Calculated properties

With r²SCAN, we obtain for La4HfZrO10 [Amm2] a cell volume of 562.4 Å³ and a number of formula units Z of 2. With GGA-PBE, we obtain for Ba2Si [Pnma] a cell volume of 462.5 Å³, a number of formula units Z of 4 and a volume per atom of 38.54 Å³. Calculations on lutetium dicarbide [C2/c] with GGA-PBEsol yield a cell volume of 149.3 Å³ and a number of atoms in the cell of 12. With r²SCAN, we obtain for Ti3CN2 [P4/nmm] a cell volume (Z = 2) of 116.3 Å³. With MEAM (force field), we obtain for CoPd [Pmma] a cell volume (4 atoms) of 51.51 Å³. Calculations on AuInO2 [P6_3/mmc] with r²SCAN yield a cell volume of 118.0 Å³ and a number of atoms in the cell of 8. With GGA-PBE, we obtain for Zr2SnSiO8 [I-4m2] a cell volume of 298.0 Å³ and a number of formula units Z of 2. With GGA-PBEsol, we obtain for brookite TiO2 [Pbca] a cell volume (24 atoms) of 256.0 Å³ and a volume per atom of 10.67 Å³. Calculations on Mn2AsO6 [P42/mnm] with r2SCAN+U yield a cell volume (Z = 2) of 173.7 Å³. With r2SCAN+U, we obtain for Li10Fe6V(PO4)8 [P1] a cell volume (57 atoms) of 589.4 Å³ and a volume per atom of 10.34 Å³. With r²SCAN, we obtain for La4NiIn [C2/c] a cell volume (24 atoms) of 741.1 Å³. Calculations on HgPbS2 [P-4m2] with r²SCAN yield a cell volume (4 atoms) of 122.4 Å³. With PET-OMat-S (machine-learned potential), we obtain for MoCoNi2Si5 [Imm2] a cell volume (18 atoms) of 245.4 Å³. Calculations on MgHg2Cd2Se5 [C2] with r2SCAN+rVV10 yield a cell volume of 562.2 Å³, a number of atoms in the cell of 20 and a volume per atom of 28.11 Å³. With AM05, we obtain for Rb2SnF2Cl4 [C2/m] a cell volume of 472.5 Å³ and a number of atoms in the cell of 18. Calculations on CsCl-type MgRh [Pm-3m] with GGA-PBE yield a cell volume (Z = 1) of 30.40 Å³ and a volume per atom of 15.20 Å³. Calculations on BeHgZn2Te4 [C2] with GGA-PBEsol yield a cell volume (Z = 4) of 893.0 Å³ and a volume per atom of 27.91 Å³. Calculations on SnSiO4 [P-42_1m] with LDA yield a cell volume of 114.8 Å³ and a number of formula units Z of 2. Calculations on CdIn2Se4 [R-3m] with HSE06+D3 yield a cell volume (hexagonal axes) of 562.8 Å³ and a number of atoms in the cell of 21. With GGA-PBE, we obtain for cadmium silicon diphosphide [I-42d] a cell volume (Z = 4) of 346.6 Å³. Calculations on CdSc2HfO6 [P-6m2] with GGA-PBEsol yield a cell volume of 131.5 Å³ and a number of formula units Z of 1. Calculations on Ca3NSb [Pm-3m] with MACE-MPA-0 (machine-learned potential) yield a cell volume of 115.4 Å³ and a number of formula units Z of 1. Calculations on ZnIn2Se2S2 [C2] with vdW-DF-cx yield a cell volume (Z = 2) of 350.6 Å³. Calculations on TlCuBeSe2 [Cccm] with r2SCAN+rVV10 yield a cell volume of 407.0 Å³, a number of atoms in the cell of 20 and a volume per atom of 20.35 Å³. With r²SCAN, we obtain for Hf4SbAs3Bi4 [I4mm] a cell volume of 588.8 Å³ and a number of formula units Z of 2. With optB86b-vdW, we obtain for mercury dibromide [Cmc2_1] a cell volume of 382.6 Å³ and a number of formula units Z of 4. With r2SCAN+rVV10, we obtain for KAuTe [Cmcm] a cell volume (Z = 4) of 404.2 Å³. With r2SCAN-L, we obtain for ditantalum boride [I4/mcm] a cell volume (12 atoms) of 163.9 Å³ and a volume per atom of 13.66 Å³. Calculations on Nb2WCN2 [P3m1] with PET-MAD-S 1.6 (machine-learned potential) yield a cell volume of 64.95 Å³ and a number of formula units Z of 1. With vdW-DF-C09, we obtain for SbSeS [C2/m] a cell volume of 588.5 Å³ and a number of atoms in the cell of 24. Calculations on Na4AlGe [Amm2] with r²SCAN yield a cell volume of 341.0 Å³ and a number of formula units Z of 2. With r²SCAN, we obtain for Ba3BiSnO4 [Aem2] a cell volume of 3129 Å³ and a number of atoms in the cell of 144.